| Compound | Symmetry | Theory | Result |
|---|---|---|---|
| Au2LaCa2 | P2_1/m | r2SCAN | calcium 3d density of states at the Fermi energy per eV per calcium atom 0.50; lanthanum 5d density of states at the Fermi energy per eV per lanthanum atom 1.10; lanthanum 4f density of states at the Fermi energy per eV per lanthanum atom 0.14; gold 5d density of states at the Fermi energy per eV per gold atom 0.043 |
| Ga2Ag7 | P-31m | r2SCAN | silver 4d density of states at the Fermi energy per eV per silver atom 0.050; gallium 4s density of states at the Fermi energy per eV per gallium atom 0.11; gallium 4p density of states at the Fermi energy per eV per gallium atom 0.52 |
| SrFeSi | P4/nmm | r2SCAN+rVV10 | strontium 4d density of states at the Fermi energy per eV per strontium atom 0.31; iron 3d density of states at the Fermi energy per eV per iron atom 0.55; silicon 3p density of states at the Fermi energy per eV per silicon atom 0.14 |
| Zn9Ir4Y11 | Cmmm | r2SCAN | yttrium 4d density of states at the Fermi energy per eV per yttrium atom 0.70; iridium 5d density of states at the Fermi energy per eV per iridium atom 0.23; zinc 3d density of states at the Fermi energy per eV per zinc atom 0.010 |
| ZnPt6Fe5 | C2/m | r2SCAN | iron 3d density of states at the Fermi energy per eV per iron atom 0.53; platinum 5d density of states at the Fermi energy per eV per platinum atom 0.18; zinc 3d density of states at the Fermi energy per eV per zinc atom 0.011 |
| InYbEuS4 | Pnma | r2SCAN+rVV10 | europium 5d density of states at the Fermi energy per eV per europium atom 0.033; europium 4f density of states at the Fermi energy per eV per europium atom 3.97; ytterbium 5d density of states at the Fermi energy per eV per ytterbium atom 0.018; ytterbium 4f density of states at the Fermi energy per eV per ytterbium atom 3.89; indium 5s density of states at the Fermi energy per eV per indium atom 0.009; indium 5p density of states at the Fermi energy per eV per indium atom 0.012 |
| Rh2CrGe | Fm-3m | r2SCAN | rhodium 4d density of states at the Fermi energy per eV per rhodium atom 0.44; chromium 3d density of states at the Fermi energy per eV per chromium atom 0.74; germanium 4s density of states at the Fermi energy per eV per germanium atom 0.013; germanium 4p density of states at the Fermi energy per eV per germanium atom 0.20 |
| Sc6GeAs2Te3 | C2/m | r2SCAN | tellurium 5p density of states at the Fermi energy per eV per tellurium atom 0.069 |
| Ir2NiY4 | R-3m | r2SCAN | yttrium 4d density of states at the Fermi energy per eV per yttrium atom 0.45; nickel 3d density of states at the Fermi energy per eV per nickel atom 0.22; iridium 5d density of states at the Fermi energy per eV per iridium atom 0.16 |
| ZnCu5Ni6 | Immm | r2SCAN | nickel 3d density of states at the Fermi energy per eV per nickel atom 1.09; copper 3d density of states at the Fermi energy per eV per copper atom 0.27; zinc 3d density of states at the Fermi energy per eV per zinc atom 0.016 |
| PmTbIn2Te4 | P2/m | r2SCAN+rVV10 | promethium 5d density of states at the Fermi energy per eV per promethium atom 0.084; terbium 5d density of states at the Fermi energy per eV per terbium atom 0.074; indium 5s density of states at the Fermi energy per eV per indium atom 0.002; indium 5p density of states at the Fermi energy per eV per indium atom 0.001; tellurium 5s density of states at the Fermi energy per eV per tellurium atom 0.00; tellurium 5p density of states at the Fermi energy per eV per tellurium atom 0.006 |
| PtNi6Co5 | Cmmm | r2SCAN | cobalt 3d density of states at the Fermi energy per eV per cobalt atom 0.75; nickel 3d density of states at the Fermi energy per eV per nickel atom 0.53; platinum 5d density of states at the Fermi energy per eV per platinum atom 0.43 |
| Mg2Pt4Al3 | Cmce | r2SCAN | platinum 5d density of states at the Fermi energy per eV per platinum atom 0.19; aluminum 3p density of states at the Fermi energy per eV per aluminum atom 0.38 |
| Y3Pd12Al | P4/mmm | r2SCAN | yttrium 4d density of states at the Fermi energy per eV per yttrium atom 0.40; palladium 4d density of states at the Fermi energy per eV per palladium atom 0.45; aluminum 3p density of states at the Fermi energy per eV per aluminum atom 0.18 |
| ZrAg6F12 | R-3 | r2SCAN | silver 4d density of states at the Fermi energy per eV per silver atom 1.01; zirconium 4d density of states at the Fermi energy per eV per zirconium atom 0.031; fluorine 2p density of states at the Fermi energy per eV per fluorine atom 0.20 |
| Ga6Mg23 | Fm-3m | r2SCAN | gallium 4s density of states at the Fermi energy per eV per gallium atom 0.054; gallium 4p density of states at the Fermi energy per eV per gallium atom 0.48 |
| LaCuAsP | I4/mmm | r2SCAN | lanthanum 5d density of states at the Fermi energy per eV per lanthanum atom 0.12; lanthanum 4f density of states at the Fermi energy per eV per lanthanum atom 0.052; copper 3d density of states at the Fermi energy per eV per copper atom 0.093; arsenic 4s density of states at the Fermi energy per eV per arsenic atom 0.031; arsenic 4p density of states at the Fermi energy per eV per arsenic atom 0.27; phosphorus 3p density of states at the Fermi energy per eV per phosphorus atom 0.19 |
| InHf2 | I4/mmm | r2SCAN | hafnium 5d density of states at the Fermi energy per eV per hafnium atom 1.03; indium 5s density of states at the Fermi energy per eV per indium atom 0.060; indium 5p density of states at the Fermi energy per eV per indium atom 0.43 |
| Ti3GeCN | P-3m1 | r2SCAN | titanium 3d density of states at the Fermi energy per eV per titanium atom 0.55; germanium 4s density of states at the Fermi energy per eV per germanium atom 0.012; germanium 4p density of states at the Fermi energy per eV per germanium atom 0.15; carbon 2p density of states at the Fermi energy per eV per carbon atom 0.032; nitrogen 2p density of states at the Fermi energy per eV per nitrogen atom 0.13 |
| Ag3CuSc4 | P4/mmm | r2SCAN | scandium 3d density of states at the Fermi energy per eV per scandium atom 0.87; copper 3d density of states at the Fermi energy per eV per copper atom 0.11; silver 4d density of states at the Fermi energy per eV per silver atom 0.062 |
| RhLi4H5 | I4/mmm | r2SCAN | rhodium 4d density of states at the Fermi energy per eV per rhodium atom 0.51; hydrogen 1s density of states at the Fermi energy per eV per hydrogen atom 0.067 |
| BiSn4In | C2/m | r2SCAN | indium 5s density of states at the Fermi energy per eV per indium atom 0.13; indium 5p density of states at the Fermi energy per eV per indium atom 0.24; tin 5s density of states at the Fermi energy per eV per tin atom 0.071; tin 5p density of states at the Fermi energy per eV per tin atom 0.42; bismuth 6s density of states at the Fermi energy per eV per bismuth atom 0.037; bismuth 6p density of states at the Fermi energy per eV per bismuth atom 0.45 |
| ordered Au7Sn0.5Ge0.5 | Amm2 | r2SCAN | gold 5d density of states at the Fermi energy per eV per gold atom 0.079; tin 5s density of states at the Fermi energy per eV per tin atom 0.093; tin 5p density of states at the Fermi energy per eV per tin atom 0.43; germanium 4s density of states at the Fermi energy per eV per germanium atom 0.076; germanium 4p density of states at the Fermi energy per eV per germanium atom 0.43 |
| Mn4YLa3Si4 | P4mm | r2SCAN | lanthanum 5d density of states at the Fermi energy per eV per lanthanum atom 0.40; lanthanum 4f density of states at the Fermi energy per eV per lanthanum atom 0.051; yttrium 4d density of states at the Fermi energy per eV per yttrium atom 0.29; manganese 3d density of states at the Fermi energy per eV per manganese atom 0.25; silicon 3p density of states at the Fermi energy per eV per silicon atom 0.071 |